DFT results

Formula & Space group & Case & Functional & Remark & Result & measured \\
\hline
Au2AgCu & P4/mmm, tetragonal & - & r2SCAN meta-GGA & - & shear modulus 28.1 GPa; modulus of elasticity in tension 79.1 GPa; Poisson's ratio σ 0.41; mass density 14.7 g/cc; bulk modulus B 140 GPa; elastic anisotropy (universal index) 1.9 & - \\
CsNa2Bi & Pmmn & -1.5% uniaxial strain along [010], other dimensions held & DFT (PBEsol) & - & lowest q = 0 optical phonon frequency ν_opt (minus sign if imaginary) 38.57 cm⁻¹ & - \\
La3AsTe2 & Immm, orthorhombic & - & r2SCAN+rVV10 & - & minimum La–As interatomic distance 3.02 Å; minimum La–Te interatomic distance 3.20 Å & - \\
Zn2Ag3Y3 & P-62m, hexagonal & - & r2SCAN meta-GGA & - & CIELAB lightness 80; CIELAB red-green coordinate a* -4; b* -3; C* (CIELAB color) 5 & - \\
IrLa2Cl & R-3m, rhombohedral & - & r2SCAN+rVV10 & - & optical absorption per unit volume of a small spherical particle in water between 400 and 700 nm 11 μm²/μm³; optical absorption per unit volume of a small spherical particle in water between 700 and 1350 nm 11 μm²/μm³ & - \\
ZrCu2Sr2Se5 & C2/m, monoclinic & T/K = 300 & r2SCAN meta-GGA & - & median group velocity of heat-carrying phonons along the direction of highest thermal conductivity 1.5 km s⁻¹; median heat-carrier lifetime in the most thermally conductive direction 2.9 ps & - \\
InAgPt2 & P4/mmm, tetragonal & - & r2SCAN meta-GGA & - & calculated energy gap 0.00 eV & - \\
CsTi2Cl7 & P2/c & - & r2SCAN+U+rVV10 & - & principal EFG component Vzz at the Cs site -1.90 ×10²¹ V/m²; (Vxx − Vyy)/Vzz at the Cs site 0.71; size of the Cs NMR quadrupolar coupling CQ 0.157 MHz; highest zero-field quadrupole resonance frequency of the Cs nuclei 0.032 MHz; principal EFG component Vzz at the Ti site 5.56 ×10²¹ V/m²; (Vxx − Vyy)/Vzz at the Ti site 0.07 & - \\
ordered PbGe0.25Si1.75 & P3m1, trigonal & - & PET-OMat-S (machine-learned potential) & - & cell volume per atom 26.5 A^3/atom & - \\
ThPSe(101) & P4/nmm, tetragonal & Se-terminated, with P beneath & r2SCAN meta-GGA & - & specific surface energy 0.84 J/m^2 & - \\
CdPb2S3 & Immm & +1.6% biaxial strain in the (001) plane, other dimensions held & DFT (PBEsol) & - & lowest q = 0 optical phonon frequency ν_opt (minus sign if imaginary) -59.74 cm⁻¹ & - \\
AlCoFe2C & P4/mmm, tetragonal & under 3 GPa & DFT (PBEsol) & - & electronic density of states near the Fermi level (within about 0.2 eV) 0.936 states/eV per atom; spin polarisation near the Fermi level -31.07 %; maximum local spin moment 0.820 μB; spin-orbit-induced magnetic anisotropy energy (positive for an easy axis) -0.026 meV atom⁻¹; Ku -0.410 MJ/m³; M_orb for the most magnetic atomic species 0.010 μB & - \\
Zr8C3ON4 & R-3m & - & r2SCAN meta-GGA & - & visible transmittance T_vis at a film thickness of 10 nm 64 %; hyperbolic spectral bandwidth Δ(ħω) 0.00 eV; absorptive part ε2 of the interband dielectric function averaged from 800 to 2500 nm 32 & - \\
Ga2BaGeO6 & C2/c, monoclinic & - & r2SCAN meta-GGA & - & calculated Eg^dir 3.20 eV & - \\
Co2Fe3V(PO4)6 & P1 & - & r2SCAN+U & - & saturation magnetic polarisation Js 0.027 T & - \\
GaFeTeO6 & P-31c, trigonal & - & r2SCAN+U & - & principal EFG component Vzz at the Fe site -0.55 ×10²¹ V/m²; (Vxx − Vyy)/Vzz at the Fe site 0.00; principal EFG component Vzz at the Ga site 2.26 ×10²¹ V/m²; (Vxx − Vyy)/Vzz at the Ga site 0.00; size of the Ga NMR quadrupolar coupling CQ 9.34 MHz; highest zero-field quadrupole resonance frequency of the Ga nuclei 4.67 MHz & - \\
Rb2Si2Se5 & C2/c & -3.6% biaxial strain in the (001) plane & r2SCAN meta-GGA & - & E_strain 5.501 meV atom⁻¹; ⟨σ∥⟩ (tension positive) -0.879 GPa & - \\
MnZnS2 & P3m1 & spins ferromagnetic & r2SCAN meta-GGA & - & cell volume per atom 20.9 A^3/atom & - \\
Sn2WTi5 & I4/mmm, tetragonal & - & r2SCAN meta-GGA & - & worst-axis ρ0λ 16.8 ×10⁻¹⁶ Ω m²; transport spin polarization 13 % & - \\
Cu2STe & P-4m2 & - & PBEsol+DMFT & - & largest persistent d-electron local moment in the paramagnet 0.012 μB; largest unscreened (instantaneous) d-shell local moment 0.422 μB; quasiparticle mass renormalisation 1.010 & - \\
Ag2BaGeS4 & I-42m, tetragonal & - & r2SCAN meta-GGA & - & energy above hull (E_hull) 0.0 meV atom⁻¹; E_coh 3.87 eV/atom; mass density 4.85 g/cc & density 4.93 g/cm³ (tetragonal, calculated from X-ray cell) \\
HgCr2O4 & Fd-3m & - & r2SCAN+U & without LO-TO splitting & highest Γ-point phonon frequency 676 cm⁻¹ & - \\
2H-indium arsenide & - & In-on-As antisite (In_{As}) & r2SCAN+rVV10 with HSE06 band edges & - & transition level ε(+1/0) measured from the VBM 0.26 eV; transition level ε(+1/0) measured down from the CBM 0.21 eV & - \\
FeCaTeO6 & P312, trigonal & - & PBEsol+DMFT at 600 K with no U on the anions, paramagnetic, at long wavelengths & - & n(ω→0) from DMFT 2.484 & - \\
β-MgMoO4 & C2/m & - & r2SCAN meta-GGA & - & O rms displacement ⟨u²⟩^(1/2) per Cartesian component at 0 K 6.5 pm; O rms displacement ⟨u²⟩^(1/2) per Cartesian component at 300 K 12.0 pm; Mg rms displacement ⟨u²⟩^(1/2) per Cartesian component at 0 K 5.1 pm; Mg rms displacement ⟨u²⟩^(1/2) per Cartesian component at 300 K 8.2 pm; Mo rms displacement ⟨u²⟩^(1/2) per Cartesian component at 0 K 3.5 pm; Mo rms displacement ⟨u²⟩^(1/2) per Cartesian component at 300 K 7.6 pm & - \\
Ru2CoMn3As3 & Amm2, orthorhombic & - & r2SCAN meta-GGA & - & mean atoms-in-molecules (AIM) charge on Mn 0.91 e; mean atoms-in-molecules (AIM) charge on Co -0.02 e; mean atoms-in-molecules (AIM) charge on Ru -0.36 e; mean atoms-in-molecules (AIM) charge on As -0.66 e & - \\
ScZr2N2 & Immm & - & r2SCAN meta-GGA & - & calculated energy gap 0.00 eV & - \\
Os4ThNa2Si2P2 & Immm, orthorhombic & - & r2SCAN meta-GGA & - & magnetization M 0.00 Bohr magnetons per atom & - \\
CrCa4N4 & P-1, triclinic & - & r2SCAN meta-GGA & - & a-axis hole mass mh,a 2.5 m_0; hole effective mass mh* at 16° from the b* axis 7.6 m_0 & - \\
Al2Sr3O5Cl2 & P212121, orthorhombic & - & r2SCAN meta-GGA & - & C44 37.5 GPa; C55 36.6 GPa; C66 36.1 GPa & - \\
CuSn3O4 & I4mm & - & r2SCAN+D3(BJ) & - & electronic density of states near the Fermi level (within about 0.4 eV) 0.213 states/eV per atom; spin polarisation near the Fermi level -17.15 %; maximum local spin moment 0.595 μB & - \\
In3AsSe3 & Cm & electrons & r2SCAN with spin–orbit coupling & The undoped crystal's own electrons and holes change the coefficient by 10 μV/K or more up to 10¹⁸ per cm³ at 600 K and up to 10¹⁸ at 900 K, and the second set's often at heavier doping and lower temperature too. Those values hang on the gap, and on giving electrons and holes the same relaxation time. r2SCAN usually makes a gap too narrow. HSE06 gives these bands a gap of 0.91 eV & Seebeck coefficient (1e+18 cm⁻³ doping, 900 K) -207 μV K⁻¹; Seebeck coefficient (1e+19 cm⁻³ doping, 900 K) -176 μV K⁻¹; Seebeck coefficient (1e+20 cm⁻³ doping, 900 K) -69 μV K⁻¹ & - \\